First-principles data

compound & symmetry & theory & remark & result \\
\hline
SnOS & P213 & CHGNet 0.3.0 (machine-learned potential) & - & volume of the conventional unit cell (Z = 4) 194.3 Å³; volume per atom 16.20 Å³ \\
Mo8Ni3N12 & R-3, No. 148 & r2SCAN & - & volume of the conventional unit cell (hexagonal axes) 682.4 Å³; number of formula units Z 3; volume per atom 9.890 Å³ \\
Al3B5N8 & Pmm2 & rev-vdW-DF2 & - & unit cell volume 165.4 Å³; number of formula units Z 1 \\
Zr2TiHfSe2Te6 & P1, No. 1 & rVV10 & - & conventional cell volume 352.1 Å³; number of formula units Z 1; volume per atom 29.34 Å³ \\
NbN & P63mc, No. 186 & CHGNet 0.3.0 (machine-learned potential) & doubtful: it relaxed to a cell whose proportions differ from the given one's by over 8% & unit-cell volume (Z = 2) 53.15 Å³; volume per atom 13.29 Å³ \\
Nb2BiS4 & R-3m, No. 166 & r2SCAN+rVV10 & - & unit-cell volume (hexagonal axes) 431.3 Å³; number of formula units Z 3 \\
Pd7Al3 & C2/m & MEAM (force field) & - & unit cell volume 275.8 Å³; number of formula units Z 2 \\
YHfPt6 & Amm2 & r2SCAN & - & volume of the conventional unit cell (Z = 6) 796.5 Å³ \\
Cr3O8 & P21/c, No. 14 & r2SCAN+U & - & unit cell volume (22 atoms) 307.1 Å³ \\
Cu2Al2S3Se & C2 & PBEsol & doubtful & unit cell volume 303.0 Å³; number of formula units Z 2 \\
ZnLu2S4 & Fd-3m, No. 227 & r2SCAN+rVV10 & - & unit cell volume (56 atoms) 1239 Å³ \\
InB5P6 & Amm2 & PBE+D3(BJ) & - & unit cell volume (24 atoms) 402.8 Å³ \\
VCuF6 & R-3, No. 148 & PBEsol+U & - & unit cell volume (hexagonal axes, 24 atoms) 292.2 Å³ \\
In3PSb2 & P4/mmm, No. 123 & MACE-MPA-0 (machine-learned potential) & - & conventional cell volume (6 atoms) 152.7 Å³; volume per atom 25.45 Å³ \\
ordered SbTe0.5S2.5 & Cmcm, No. 63 & r2SCAN+rVV10 & - & conventional cell volume 955.8 Å³; number of atoms in the cell 32 \\
BiAl2Rb2AsH2 & Pm, No. 6 & HSE06 & - & unit cell volume (Z = 3) 626.0 Å³ \\
Ga4B3As7 & R3m, No. 160 & r2SCAN & - & volume of the conventional unit cell (hexagonal axes) 789.7 Å³; number of formula units Z 3 \\
CdHgS2 & Cm & N12 & - & conventional cell volume (16 atoms) 404.1 Å³; volume per atom 25.26 Å³ \\
zinc blende BP & F-43m, No. 216 & PBEsol & - & cell volume 92.37 Å³; number of atoms in the cell 8 \\
AgCd2Y3 & P4/mmm, No. 123 & PBEsol & - & unit-cell volume (6 atoms) 146.4 Å³ \\
Cd2Zn2S3Se & R3m & r2SCAN & - & conventional cell volume (hexagonal axes) 1112 Å³; number of formula units Z 6 \\
NiTa & Pm-3m, No. 221 & PET-OMat-S (machine-learned potential) & - & volume of the conventional unit cell 28.96 Å³; number of atoms in the cell 2 \\
Al12Ni3CuNb8 & R-3m, No. 166 & r2SCAN & - & unit cell volume (hexagonal axes) 1070 Å³; number of atoms in the cell 72; volume per atom 14.86 Å³ \\
MnV3Ta2 & R-3m, No. 166 & MACE-MPA-0 (machine-learned potential) & - & volume of the conventional unit cell (hexagonal axes, 18 atoms) 264.7 Å³ \\